First-principles data

Task: estimate the DFT (PBEsol) result for Cu$_4$Hg (#87).
Answer: unit-cell volume 130.8 Å³ and number of atoms in the cell 10

Task: estimate the r2SCAN meta-GGA result for Ti$_3$Mg$_2$ (#139).
Answer: unit-cell volume (10 atoms) 191.3 Å³

Task: estimate the r2SCAN meta-GGA result for Rh2VGe (I4/mmm).
Answer: unit-cell volume (8 atoms) 109.2 Å³

Task: estimate the r2SCAN meta-GGA result for Ni$_4$Cu$_3$NdO$_{12}$ (#204).
Answer: unit-cell volume 372.4 Å³ and number of formula units Z 2

Q: What does r2SCAN meta-GGA give for Pt$_2$RuLa$_4$ (#55)?
A: The unit-cell volume is 400.0 Å³ and the number of atoms in the cell is 14.

Q: What does r2SCAN meta-GGA give for Laves phase Ni$_3$Ti$_2$Si?
A: The unit-cell volume (Z = 2) is 148.4 Å³.

Q: What does PET-MAD-S 1.6 (machine-learned potential) give for AgLiF$_3$ (#161)?
A: The unit-cell volume (hexagonal axes, 30 atoms) is 364.5 Å³.

Q: What does r²SCAN+U give for CaMnSi2O6 (C2/c)?
A: The unit-cell volume is 463.6 Å³ and the number of formula units Z is 4.